r2SCAN meta-GGA predicts that stillwellite-type PrGeBO5 (P31) (at 600 K) has a phonon frequency below which 50% of the heat is carried for a grain size of 100 nm of 67 cm⁻¹ and a phonon frequency below which 90% of the heat is carried for a grain size of 100 nm of 607 cm⁻¹.
PET-OMAD-S (machine-learned potential) predicts that the scandium indium nitride Sc5In3N8 (Pmmm) has a lowest Γ-point phonon frequency excluding acoustic modes (imaginary reported as negative) of 105.4 cm⁻¹.
r2SCAN meta-GGA predicts that amorphous Ti51Nb39Si10 oxide (remark: a learned potential made the glass) has a static relative permittivity of 21.925.
HSE06 hybrid DFT gives Mg on Hf's site next to interstitial Li in monoclinic HfO2 (P21/c) a defect magnetic moment μ in the q = -1 state of 0 μB.